With r2SCAN with HSE06 band edges, we obtain for a barium antisite on the calcium site (Ba<sub>Ca</sub>) in Ba<sub>2</sub>CaC<sub>6</sub>O<sub>6</sub>N<sub>6</sub> in R-3, #148 a transition level above valence band (+1/0) of 0.92 eV and a transition level below conduction band (+1/0) of 5.11 eV.

With r2SCAN+U, we obtain for CeAm2TaO6 in P21/c (remark: One compound that might be among its lowest competing phases, Ce5Am11O24 (structure by analogy, space group P1, with 40 atoms in its primitive cell), went uncalculated, so the energy above the hull may be too low) an energy above hull of 22 meV/atom.

Calculations on MnRh2S4 in Fd-3m with r2SCAN and HSE06 yield an electronic permittivity of 9.84, an ionic permittivity of 0.97, a refractive index of 3.14, a birefringence of 0.000, a reflectance below the gap of 0.267 and an electronic polarisability of 22.4 Å³ per formula unit.

With MACE-MPA-0 (machine-learned potential), we obtain for Al<sub>5</sub>PAs<sub>3</sub>Sb in C2, #5 (ordered, space group C2, 50% unlike pairs) a shear modulus (Hill average) of 34.23 GPa, a Young's modulus (Hill average) of 89.46 GPa, a highest zone-centre vibration of the computed cell of 387.3 cm⁻¹, an energy relative to the Imm2 order with 20% unlike pairs of 1.032 meV/atom, a Poisson's ratio (Hill average) of 0.307 and a Vickers hardness (empirical estimate) of 5.169 GPa.